DFT results

[r²SCAN+rVV10] triclinic C12H24MnN6O8 in P-1: unit cell volume (51 atoms) = 454.9 Å³, volume per atom = 8.920 Å³
[r2SCAN meta-GGA] orthorhombic CaCuSn4 in Cmcm: conventional cell volume = 601.2 Å³, number of atoms in the cell = 24
[CHGNet 0.3.0+D3(BJ) (machine-learned potential)] hexagonal K10N3I in P-6m2: cell volume = 490.3 Å³, number of atoms in the cell = 14
[PET-OMat-S (machine-learned potential)] tetragonal Ti2NiAu in P4mm: cell volume = 61.33 Å³, number of atoms in the cell = 4
[r²SCAN+D4] cubic Bi2Se3 in Fd-3m: cell volume V (80 atoms) = 3036 Å³
[r2SCAN meta-GGA] tetragonal Nb7Mo in I4/mmm: unit cell volume = 282.7 Å³, number of atoms in the cell = 16
[r²SCAN+rVV10] YRhOsS5 in C2/m: unit cell volume (Z = 4) = 555.8 Å³
[r²SCAN+rVV10] monoclinic Tl3F7 in C2/c: unit cell volume (40 atoms) = 658.8 Å³
[r2SCAN meta-GGA] tetragonal TiCoIrSn in I-4m2: cell volume = 118.2 Å³, number of formula units Z = 2
[DFT-LDA] tetragonal Ni2MnGa in I4/mmm: unit cell volume (Z = 2) = 89.72 Å³
[DFT-LDA] CsCdBr3 in P63/mmc: cell volume V = 317.8 Å³, number of formula units Z = 2
[revTPSS] ZrAl3 in R-3m: unit cell volume (hexagonal axes) = 203.4 Å³, number of formula units Z = 3
[PBE+U] EuCu10P4 in C2/m: cell volume V = 851.4 Å³, number of atoms in the cell = 60, volume per atom = 14.19 Å³
[SevenNet-0 (machine-learned potential)] monoclinic Pt4RuIrNi2Si8 in Cm: unit cell volume (Z = 2) = 456.6 Å³
[r2SCAN meta-GGA] cubic VCo3S4 in P-43m: conventional cell volume = 132.6 Å³, number of formula units Z = 1
[r²SCAN+rVV10] ZnGaNOF6 in Pnma: volume of the unit cell (40 atoms) = 495.2 Å³, volume per atom = 12.38 Å³